Q: What does LAK give for CaCu2O3 [Pmmn] (+3% uniaxial strain along [100])?
A: The D(E) averaged from about 0.4 eV below to about 0.4 eV above E_F is 0.286 states/eV per atom.

Task: estimate the HISS+SOC result for Pd2AlSn [P21/c].
Answer: D(E) averaged from about 0.4 eV below to about 0.4 eV above E_F 0.218 states/eV per atom

Q: What does DFT-PBEsol give for TaV2N3 [P31m]?
A: The D(E) averaged from about 0.4 eV below to about 0.4 eV above E_F is 0.522 states/eV per atom, the polycrystalline shear modulus in the Voigt-Reuss-Hill approximation is 60.15 GPa, the Hill Young's modulus E_H is 167.1 GPa, the elastic constant C11 is 311.3 GPa, the elastic constant C12 is 177.7 GPa and the elastic constant C13 is 207.7 GPa.

Q: What does DFT-PBEsol give for Hf4FeSi [P4/mcc, no. 124]?
A: The D(E) averaged from about 0.4 eV below to about 0.4 eV above E_F is 1.080 states/eV per atom.

Task: estimate the DFT-r2SCAN result for neutral interstitial O (O_i) in TaMo3Se4Te4 [Cm, no. 8] (24-atom cell).
Answer: D(E) averaged from about 0.4 eV below to about 0.4 eV above E_F 0.265 states/eV per atom

Task: estimate the DFT-PBEsol result for Ti-site Hf (HfTi) (8-fold site) in Ti3Co5 [Cmmm, no. 65] (1 in 12).
Answer: D(E) averaged from about 0.4 eV below to about 0.4 eV above E_F 0.780 states/eV per atom, spin polarisation of the electronic states near the Fermi level -10.05 %, net spin magnetisation per cell 2.156 Bohr magnetons and maximum local spin moment 0.407 Bohr magnetons

Q: What does AM05 give for Y6AlCr2N3 [C2/m, no. 12] (remark: not the ground state)?
A: The D(E) averaged from about 0.4 eV below to about 0.4 eV above E_F is 0.690 states/eV per atom, the spin polarisation of the electronic states near the Fermi level is 0.59 % and the maximum local spin moment is 3.983 Bohr magnetons.

Q: What does vdW-DF-C09 give for L10 IrMn [P4/mmm, no. 123] (+2.25% uniaxial strain along [001], other dimensions held)?
A: The D(E) averaged from about 0.4 eV below to about 0.4 eV above E_F is 1.143 states/eV per atom and the maximum local spin moment is 2.637 Bohr magnetons.

Task: estimate the DFT-PBEsol result for Rh-site Pt (PtRh) (site 1 of 2) in Ti2CrRh2CoAl2 [P-4m2, no. 115] (1 in 8) (remark: doubtful).
Answer: D(E) averaged from about 0.4 eV below to about 0.4 eV above E_F 0.548 states/eV per atom, net spin magnetisation per cell 2.94 Bohr magnetons and maximum local spin moment 1.559 Bohr magnetons

Task: estimate the DFT-HSE06 result for In-site As (AsIn) in InTe-II (3.7% As) (remark: doubtful).
Answer: D(E) averaged from about 0.4 eV below to about 0.4 eV above E_F 0.395 states/eV per atom

Q: What does LAK give for LaMoN2 [P4/mmm, no. 123]?
A: The D(E) averaged from about 0.4 eV below to about 0.4 eV above E_F is 0.327 states/eV per atom.

Task: estimate the optPBE-vdW result for ReSn4 [Fmmm, no. 69] (on the lattice of MnSn4).
Answer: D(E) averaged from about 0.4 eV below to about 0.4 eV above E_F 0.548 states/eV per atom

Q: What does HSE06+D3(BJ) give for YAlHfN2 [C2/m, no. 12]?
A: The D(E) averaged from about 0.4 eV below to about 0.4 eV above E_F is 0.322 states/eV per atom and the Al2HfN2–Y2HfN2 mixing energy (R-3m endmembers as reference) is -55.12 meV per atom.

Task: estimate the vdW-DF3-opt1 result for ordered Mo1.5W1.5Si [R-3, no. 148] (2 + 2 superlattice).
Answer: D(E) averaged from about 0.4 eV below to about 0.4 eV above E_F 0.461 states/eV per atom

Q: What does r2SCAN+D3(BJ) give for Al substituting for Pd in PdNb2S4Se2 [C2/m] (1 in 5)?
A: The D(E) averaged from about 0.4 eV below to about 0.4 eV above E_F is 0.154 states/eV per atom.

Task: estimate the DFT-r2SCAN result for TaTi2NbAl4 [I4/mmm, no. 139].
Answer: D(E) averaged from about 0.4 eV below to about 0.4 eV above E_F 0.620 states/eV per atom and TiNbAl2–TaTiAl2 mixing energy (P4/mmm endmembers as reference) 1.427 meV per atom

Q: What does DFT-HSE06 give for Co2AgS4 [I41/amd, no. 141]?
A: The D(E) averaged from about 0.4 eV below to about 0.4 eV above E_F is 0.340 states/eV per atom.

Q: What does DFT-HSE06 give for neutral interstitial C (C_i) in Y8SbTe4Se3 [R-3m, no. 166] (32-atom cell)?
A: The D(E) averaged from about 0.4 eV below to about 0.4 eV above E_F is 0.311 states/eV per atom.

Task: estimate the LAK result for N-site O (ON) (site 1 of 5) in Ga3Al3N5Sb [P3m1, no. 156] (20% O).
Answer: D(E) averaged from about 0.4 eV below to about 0.4 eV above E_F 0.081 states/eV per atom

Task: estimate the DFT-PBEsol result for PdNi4In [F-43m, no. 216].
Answer: D(E) averaged from about 0.4 eV below to about 0.4 eV above E_F 1.164 states/eV per atom

Q: What does DFT-HSE06 give for Sc4Sb3Se [Cmmm, no. 65]?
A: The D(E) averaged from about 0.4 eV below to about 0.4 eV above E_F is 0.266 states/eV per atom.

Q: What does DFT-HSE06 give for Y4Nb2Ir8GaSi5 [C2, no. 5] (close pair)?
A: The D(E) averaged from about 0.4 eV below to about 0.4 eV above E_F is 0.411 states/eV per atom.

Task: estimate the HSEsol result for neutral Pd on the Ca site (PdCa) in Ca2Pd4InSb3 [P-4m2, no. 115] (30-atom cell).
Answer: D(E) averaged from about 0.4 eV below to about 0.4 eV above E_F 0.403 states/eV per atom

Q: What does PBEsol+SOC give for Au2NiGa [I4/mmm, no. 139]?
A: The D(E) averaged from about 0.4 eV below to about 0.4 eV above E_F is 0.520 states/eV per atom.

Q: What does DFT-PBEsol give for a neutral Ga vacancy defect (VGa) (next to 6 Ga, 4 Hf and 2 Mo) in Hf2MoGa5 [I4/mmm, no. 139] (32-atom cell)?
A: The D(E) averaged from about 0.4 eV below to about 0.4 eV above E_F is 0.504 states/eV per atom.

Task: estimate the DFT-r2SCAN result for a neutral Cr vacancy defect (VCr) in CrAu5 [Cmmm, no. 65] (24-atom cell).
Answer: D(E) averaged from about 0.4 eV below to about 0.4 eV above E_F 0.347 states/eV per atom, spin polarisation of the electronic states near the Fermi level 1.85 %, net spin magnetisation per cell 4.499 Bohr magnetons and maximum local spin moment 3.970 Bohr magnetons

Task: estimate the DFT-r2SCAN result for a neutral Sb vacancy defect (VSb) in BaNi2SnSb [P4/nmm, no. 129] (30-atom cell).
Answer: D(E) averaged from about 0.4 eV below to about 0.4 eV above E_F 0.585 states/eV per atom

Q: What does DFT-HSE06 give for neutral Ta on the W site (TaW) (site 2 of 2) in Ti2TaW2N5 [P3m1, no. 156] (40-atom cell)?
A: The D(E) averaged from about 0.4 eV below to about 0.4 eV above E_F is 0.317 states/eV per atom.

Q: What does TM give for Hf-site Bi (BiHf) in ordered Hf0.2Ti0.8N [I4/mmm, no. 139] (1 in 5)?
A: The D(E) averaged from about 0.4 eV below to about 0.4 eV above E_F is 0.424 states/eV per atom.

Q: What does r2SCAN+D4 give for a neutral Ca self-interstitial (Ca_i) in Ca2BN [C2/m, no. 12] (24-atom cell)?
A: The D(E) averaged from about 0.4 eV below to about 0.4 eV above E_F is 0.337 states/eV per atom.

Q: What does mBEEF give for a neutral Pt-on-Si antisite (6-fold site) in MgScPt4Si2 [Amm2] (24-atom cell)?
A: The D(E) averaged from about 0.4 eV below to about 0.4 eV above E_F is 0.379 states/eV per atom.

Q: What does DFT (LDA) give for Mg11ZnSc [C2/m]?
A: The D(E) averaged from about 0.4 eV below to about 0.4 eV above E_F is 0.436 states/eV per atom.